When FeCoPdPt in I-4m2 is calculated with DFT-r2SCAN, the fractional change in magnetic moment per fractional change in volume is 0.36 and the K is 201 GPa.
We ran DFT-r2SCAN on MgIn4Ga4 in I4/mmm and found that its volume-specific absorption cross-section σ_abs/V of a small sphere in H₂O (400–700 nm) is 3.0 μm²/μm³ and its volume-specific absorption cross-section σ_abs/V of a small sphere in H₂O (700–1350 nm) is 0.87 μm²/μm³.
When La8Ge5P in I-4 is calculated with DFT-r2SCAN, the shear modulus is 28.6 GPa, the Young's modulus E is 72.9 GPa, the negative ratio of transverse to axial strain is 0.28, the density is 6.15 g cm⁻³, the K is 54.0 GPa and the universal anisotropy index A^U is 0.10.
We ran r2SCAN with spin–orbit coupling on conduction-band electrons in Ba2Ge5N8 in Pmn2_1 and found that its Seebeck coefficient S at T = 300 K and doping concentration 1e+18 cm⁻³ is -335 μV/K, its Seebeck coefficient S at T = 300 K and doping concentration 1e+19 cm⁻³ is -153 μV/K and its Seebeck coefficient S at T = 300 K and doping concentration 1e+20 cm⁻³ is -43 μV/K.
When Na2MgFeF7 in Imma is calculated with DFT-HSE06, the largest sphere-integrated Fe moment magnitude is 4.13 μ_B.
When the (100) Fe3NiAl4 surface in P4/mmm (outermost layer a half layer of Al, subsurface Fe3Ni) is calculated with DFT-r2SCAN, the WF is 4.13 eV.
We ran r2SCAN+rVV10 on MnGa2GeN4 in I-42m and found that its net magnetic moment μ is 0.00 μB per atom.
We ran DFT-r2SCAN on HfTaN in P3m1 and found that its avg. Bader vol. (Hf) is 13.5 Å³, its avg. Bader vol. (Ta) is 18.4 Å³ and its avg. Bader vol. (N) is 10.9 Å³.
We ran DFT (LDA) on AgGa2S3Cl in Cm (remark: doubtful) and found that its hole effective mass m_h* harmonically averaged over directions is 0.937 m0.
We ran DFT-r2SCAN on Cu2HgSnSe3S in Cm and found that its principal EFG component V_zz at the S site is 9.00 ×10²¹ V/m², its EFG asymmetry parameter η at the S site is 0.52, its unsigned quadrupole coupling constant (QCC) of S is 15.1 MHz and its S NQR frequency ν_NQR (highest line) is 7.88 MHz.
We ran DFT-r2SCAN on Mg2Pd3Zn4 in C2/m and found that its imaginary part of the interband dielectric function at 0.5 eV is 94, its imaginary part of the interband dielectric function at 0.75 eV is 45, its imaginary part of the interband dielectric function at 1 eV is 29, its imaginary part of the interband dielectric function at 1.25 eV is 21, its imaginary part of the interband dielectric function at 1.5 eV is 18 and its imaginary part of the interband dielectric function at 2 eV is 11.
When LaNi4Si in Cmmm is calculated with DFT-r2SCAN, the shear modulus is 57.9 GPa, the Young's modulus E is 154 GPa, the negative ratio of transverse to axial strain is 0.33, the density is 7.87 g cm⁻³, the K is 147 GPa and the universal anisotropy index A^U is 0.35.
We ran DFT-r2SCAN on V2WCr2 in Cmcm and found that its W-projected spin moment magnitude from a calculation with spin-orbit coupling is 0.24 μ_B and its total spin moment (SOC included) is 0.44 μB per formula unit.
We ran DFT-HSE06 on PmTb3N4 in P2/c (remark: 4f levels left out) and found that its theoretical smallest direct gap is 0.74 eV.
When Tb3SbO7 in Cmcm is calculated with DFT-r2SCAN, the effective electron mass in the a direction is 0.53 m0, the conduction-band effective mass along c is 0.56 m0 and the electron effective mass along [010] is 0.57 m0.
We ran HSE06 with spin–orbit coupling on conduction-band electrons in Na4P4O12·4H2O in P-1 and found that its maximum power factor per unit relaxation time (PF/τ) at 300 K is 3.1 ×10¹⁰ W/(m K² s), its maximum power factor per unit relaxation time (PF/τ) at 600 K is 8.5 ×10¹⁰ W/(m K² s) and its maximum power factor per unit relaxation time (PF/τ) at 900 K is 15 ×10¹⁰ W/(m K² s).
When YPdP in P6_3/mmc is calculated with DFT-r2SCAN, the imaginary part of the interband dielectric function at 0.5 eV is 3.3, the imaginary part of the interband dielectric function at 0.75 eV is 2.0, the imaginary part of the interband dielectric function at 1 eV is 2.2, the imaginary part of the interband dielectric function at 1.25 eV is 16, the imaginary part of the interband dielectric function at 1.5 eV is 22 and the imaginary part of the interband dielectric function at 2 eV is 16.
When Zn7Ga2 in P-31m is calculated with DFT-r2SCAN, the avg. Bader charge (Zn) is 0.02 e and the avg. Bader charge (Ga) is -0.08 e.
We ran SevenNet-l3i5 (machine-learned potential) on Pt5NiGe3 in Amm2 (at 6 GPa) and found that its average volume per atom is 14.8 Å³ per atom.
When pyrochlore Ca2Ru2O7 is calculated with DFT-r2SCAN (remark: without LO-TO splitting), the top zone-centre optical mode is 764 1/cm.
We ran r2SCAN+U on GeVF4 in Pmn2_1 and found that its J_s is 0.42 T.
We ran DFT-r2SCAN on YScRh in P21/m and found that its avg. Bader charge (Y) is 1.46 e, its avg. Bader charge (Sc) is 1.33 e and its avg. Bader charge (Rh) is -2.78 e.
We ran DFT-r2SCAN on Y6SbS5 in C2/m and found that its stiffness coefficient c46 is 30.0 GPa.
We ran DFT-r2SCAN on ScTiCu4In2 in P4/mmm and found that its unscreened plasma energy ħω_pl is 4.1 eV, its RMS Fermi speed is 0.60 ×10⁶ m/s, its electronic density of states N(E_F) for both spin directions is 0.27 per eV per atom, its Eliashberg coupling constant λ is 0.20, its electron–phonon transport coupling constant λ_tr is 0.22 and its phonon energy ħω where cumulative λ_tr(ω) reaches λ_tr/2 is 14 meV.
We ran PET-MAD-S 1.6 (machine-learned potential) on 211 MAX phase Ta2AlC and found that its C44 is 130.4 GPa, its Poisson's ratio (Hill) is 0.231, its aggregate compressional wave velocity V_P is 5.011 km/s, its aggregate shear-wave velocity V_S is 2.965 km/s and its Debye temperature (elastic) is 403.1 K. As measured, it has a Poisson's ratio of 0.2 (211 MAX phase), a longitudinal speed of sound of 5350 m/s (211 MAX phase), a transverse speed of sound of 3.25 km/s (211 MAX phase) and a Debye temperature of 326 K (211 MAX phase, calorimetric).
When 57SnO2-43ZnO glass (mol%) is calculated with r2SCAN+rVV10 (remark: a learned potential made the glass), the c_v (harmonic, 500 K) is 0.477 kJ/(kg K) and the c_v (harmonic, 600 K) is 0.492 kJ/(kg K).
We ran r2SCAN+rVV10 on Sb29Ge21In10Se40 glass (remark: a learned potential made the glass; this method failed its lab check; its conductivities tend to be low) and found that its κ_AF at 300 K is 0.177 W/m-K and its thermal diffusivity coefficient at 300 K is 0.126 mm²/s.
We ran r2SCAN+rVV10 on Si29Ga8Te63 glass (remark: a learned potential made the glass) and found that its density is 4.466 g cm⁻³, its elastic modulus is 19.481 GPa, its ⟨CN⟩ is 2.823, its mean bond length is 2.552 Å and its energy of formation from the elements is -0.042 eV per atom.
We ran vdW-DF2 on Co2WSi6 in C222 and found that its density of states within about 0.2 eV of the Fermi energy is 0.735 states/eV per atom.
When the (011) γ-Zn3(PO4)2 surface in P2_1/c is calculated with DFT-r2SCAN, the surface ionization potential is 7.55 eV.
When La2MgCoBi in P4/mmm is calculated with r2SCAN+rVV10, the ΔE_f is -0.48 eV per atom.
We ran DFT-r2SCAN on LaIr2GaSn in P4/nmm and found that its unsigned quadrupole coupling constant (QCC) of Ga is 2.28 MHz, its Ga NQR frequency ν_NQR (highest line) is 1.14 MHz, its principal EFG component V_zz at the Sn site is -6.21 ×10²¹ V/m² and its EFG asymmetry parameter η at the Sn site is 0.00.